DFT results

r2SCAN+U+rVV10 run on monoclinic TiGe2F8 (space group C2/m, #12) finished: 2p orbital population per F atom (occupied states) = 5.5, DOS-weighted average of E − E_VBM over occupied F 2p states = -3.90 eV
r2SCAN run on orthorhombic Ca2Pd5Au4 intermetallic (space group Fmmm, #69) finished: interband contribution to ε_2 at 3 eV = 8.8, interband contribution to ε_2 at 5 eV = 5.0
r2SCAN+rVV10 run on Ag2GeSbTe4 (space group P2/m) finished: band center ε_5s − E_F of occupied Sb states = -9.17 eV, 5p orbital population per Sb atom (occupied states) = 2.8, 5s orbital population per Te atom (occupied states) = 1.8, band center ε_5s − E_F of occupied Te states = -11.38 eV, 5p orbital population per Te atom (occupied states) = 4.4, band center ε_5p − E_F of occupied Te states = -2.98 eV
r2SCAN run on Y3Mg2Au3Sn (space group Amm2) finished: 5p orbital population per Sn atom (occupied states) = 3.5, band center ε_5p − E_F of occupied Sn states = -2.56 eV
r2SCAN run on hexagonal CuSe (copper selenide) (space group P6_3mc, #186) finished: main component V_zz of the EFG tensor at Cu = -2.26 ×10²¹ V/m², EFG asymmetry (Cu) = 0.00, absolute value of the nuclear quadrupole coupling constant of copper = 12.0 MHz, max. NQR freq. (Cu) = 6.02 MHz, main component V_zz of the EFG tensor at Se = -7.57 ×10²¹ V/m², EFG asymmetry (Se) = 0.00
r2SCAN run on monoclinic FeCo2Ni intermetallic (space group P2/m, #10) (remark: doubtful: it includes the strain energy of another functional's geometry) finished: heat of formation = -0.04 eV per atom
r2SCAN+rVV10, quasi-harmonic to first order run on trigonal InCdAsS (space group P3m1, #156) finished: axial thermal expansivity (1/c)(dc/dT) at 300 K from the r2SCAN meta-GGA = 4.4 10⁻⁶/K
PBEsol run on orthorhombic Cs2RbAgF4 (cesium rubidium silver fluoride) (space group Immm, #71) finished: maximum zone-centre phonon frequency ω_max of the modelled cell = 308.6 1/cm
HSE06 run on Sr3SiO5 (space group P4/ncc), (001) surface, ending in half a plane of Sr over O, from the bulk band edges finished: surface electron affinity χ = -2.74 eV
r2SCAN run on tetragonal SrPd2Au4 intermetallic (space group I4/mmm, #139) finished: minimum Pd–Pd interatomic distance = 2.72 Å, minimum Au–Au interatomic distance = 2.78 Å, nearest-neighbour bond length d(Sr–Au) = 3.01 Å
EAM (force field) run on orthorhombic TaPt5 intermetallic (space group Cmmm, #65), under 8 GPa pressure (remark: without LO-TO splitting) finished: highest Γ-point phonon frequency = 172 1/cm
r2SCAN+rVV10 run on monoclinic Ca5SnTe6 (calcium tin telluride) (space group C2/m, #12), T/K = 300 finished: median heat-carrier MFP = 55 nm, v_median of heat-carrying phonons = 1.9 km/s, median τ_ph (heat carriers) = 25 ps
r2SCAN run on BP3N6 (space group P21/c), at 300 K finished: lattice thermal conductivity = 83 W/(m K), phonon thermal conductivity of the isotopically pure crystal = 84 W/(m K), lattice thermal conductivity at a grain size of 100 nm = 24 W/(m K), lattice thermal diffusivity (D_lat) = 39 mm²/s, isochoric volumetric heat capacity = 2.11 MJ/(m³ K), anharmonic phonon linewidth as a percentage of phonon frequency (weighted by heat capacity) = 0.28
r2SCAN run on SrHf(BO3)2 (space group R-3) finished: electron eff. mass (ab plane) = 1.3 mₑ, m_e*[001] = 2.5 mₑ
r2SCAN run on tetragonal Sc4RuIn3 intermetallic (space group P4/mmm, #123) finished: average Bader charge of Sc = 1.37 e, average Bader charge of Ru = -1.93 e, average Bader charge of In = -1.19 e
r2SCAN run on orthorhombic SmCoSi2 (samarium cobalt silicide) (space group Cmcm, #63) finished: bulk elastic modulus = 130 GPa
r2SCAN run on cubic V7Ru intermetallic (space group Im-3m, #229) finished: interband contribution to ε_2 at 3 eV = 27, interband contribution to ε_2 at 5 eV = 10
r2SCAN run on La2Pd4Sb3As (space group P-4m2) finished: heat of formation = -0.97 eV per atom
r2SCAN+SOC run on rhombohedral Bi3O4F (space group R-3m, #166), holes in the valence band finished: thermopower at 300 K for a doping level of 1e+18 cm⁻³ = 720 μV/K, thermopower at 300 K for a doping level of 1e+19 cm⁻³ = 522 μV/K, thermopower at 300 K for a doping level of 1e+20 cm⁻³ = 327 μV/K, thermopower at 300 K for a doping level of 1e+21 cm⁻³ = 149 μV/K
r2SCAN run on YN (space group P63/mmc), at 300 K finished: median phonon group velocity (heat-carrying modes, κ_max direction) = 3.4 km/s, median relaxation time of heat-carrying phonons along the highest-κ direction = 29 ps
r2SCAN run on tetragonal Sr2Ca2In2N (strontium calcium indium nitride) (space group I4_1/amd, #141) finished: main component V_zz of the EFG tensor at N = -0.41 ×10²¹ V/m², EFG asymmetry (N) = 0.00, absolute value of the nuclear quadrupole coupling constant of nitrogen = 0.204 MHz, max. NQR freq. (N) = 0.153 MHz
rev-vdW-DF2 run on monoclinic Tl5Nb2S4Br9 (space group C2/m, #12), Pb dopant on a Tl site (6-fold site), 1 of 10 replaced (remark: doubtful: it includes the strain energy of another functional's geometry) finished: ΔE_sub = 1.03 eV
PBEsol run on Mn2Fe2Co3 (space group Imm2) (remark: doubtful) finished: a-axis lattice constant = 2.433 Å, cell parameter along the b axis = 3.463 Å, c-axis lattice parameter = 17.04 Å, density = 9.213 g cm⁻³, mean nearest-neighbour distance = 2.409 Å, minimum distance between any two atoms = 2.383 Å
r2SCAN+rVV10 run on monoclinic CdN2H6Br2 (space group C2/m, #12) finished: mean Cd Bader volume = 16.6 Å^3, mean N Bader volume = 16.1 Å^3, mean H Bader volume = 3.8 Å^3, mean Br Bader volume = 37.1 Å^3